Calculated properties

Zr2CuSb3 in P-4m2; SevenNet-l3i5 (machine-learned potential); unit cell volume (Z = 1): 133.9 Å³
YZrSb in P4/nmm; r2SCAN+rVV10; volume of the conventional unit cell: 151.7 Å³; number of formula units Z: 2; volume per atom: 25.28 Å³
NaFe2F6 in P312; r2SCAN+U; cell volume: 117.2 Å³; number of atoms in the cell: 9
Cd3Na in Fm-3m; MACE-MPA-0 (machine-learned potential); cell volume (16 atoms): 373.1 Å³
Sn4VNb in I4/mcm; r²SCAN; unit-cell volume: 526.6 Å³; number of formula units Z: 4
Mg2SeTe in R3m; AM05; cell volume (hexagonal axes): 366.7 Å³; number of formula units Z: 3
LiLu4GaS8 in F-43m; optB88-vdW; conventional cell volume (Z = 4): 1292 Å³
CrMnCaO4 in Pc; r2SCAN+U; unit-cell volume (Z = 4): 293.2 Å³
CsLiCuP in R3m; r²SCAN; unit cell volume (hexagonal axes, 12 atoms): 280.8 Å³
CaRhAl5 in P4/mmm; OFR2; conventional cell volume: 125.1 Å³; number of atoms in the cell: 7
KLu2Sc3Ir4Au2 in P4/mmm; PBEsol; conventional cell volume: 225.5 Å³; number of formula units Z: 1
PbAuPdZr in F-43m; r²SCAN; unit cell volume (Z = 4): 316.8 Å³; volume per atom: 19.80 Å³
Sc5SiS4 in I4/m; PBEsol; unit cell volume (20 atoms): 352.1 Å³
Ni(NH3)2C2O4 in C2/c; r2SCAN+U+rVV10; unit cell volume (Z = 4): 592.2 Å³
NbBiO4 in Pmn21; PBEsol; conventional cell volume (12 atoms): 166.5 Å³
Ag2Se in P21/c; r2SCAN+rVV10; unit cell volume: 238.1 Å³; number of atoms in the cell: 12
MnK2F4 in I4/mmm; SevenNet-l3i5+D3(BJ) (machine-learned potential); cell volume (14 atoms): 236.1 Å³; volume per atom: 16.86 Å³
BeLiSb in F-43m; LDA; conventional cell volume: 207.1 Å³; number of atoms in the cell: 12; volume per atom: 17.26 Å³
SnGeTe2 in Cm; CHGNet 0.3.0 (machine-learned potential); unit-cell volume: 243.4 Å³; number of formula units Z: 2
Sc2InN in C2/m; HSE06; volume of the unit cell (Z = 2): 136.4 Å³
Al2Sr3Li3P2 in R3m; r²SCAN; unit-cell volume (hexagonal axes, Z = 3): 720.6 Å³; volume per atom: 24.02 Å³
ordered ZnSe0.2Te0.8 in Imm2; PBEsol; cell volume: 534.5 Å³; number of atoms in the cell: 20
PdGeSe4 in P2/m; r2SCAN+rVV10; volume of the conventional unit cell: 135.4 Å³; number of atoms in the cell: 6
ZrTaTiWC4 in Cm; r²SCAN; volume of the conventional unit cell: 177.3 Å³; number of atoms in the cell: 16; volume per atom: 11.08 Å³
MoP in P-6m2; SevenNet-0 (machine-learned potential); unit cell volume (2 atoms): 29.20 Å³; volume per atom: 14.60 Å³
Ca15SrBa2 in C2/m; MACE-MPA-0 (machine-learned potential); unit cell volume: 1624 Å³; number of atoms in the cell: 36
Ag4SrP2 in R-3m; HSE06; conventional cell volume (hexagonal axes): 420.0 Å³; number of formula units Z: 3; volume per atom: 20.00 Å³
W2Ge in P4/mmm; r²SCAN; volume of the conventional unit cell: 185.2 Å³; number of atoms in the cell: 12
ZrRa2S4 in I4/mmm; r²SCAN; cell volume: 408.9 Å³; number of atoms in the cell: 14
RbKAgP in Ama2; r²SCAN; volume of the conventional unit cell (Z = 4): 476.7 Å³
MnMo3 in Pm-3n; r²SCAN; unit cell volume: 119.9 Å³; number of formula units Z: 2
MoHf3S8 in P-3m1; rVV10; cell volume V (12 atoms): 259.4 Å³; volume per atom: 21.61 Å³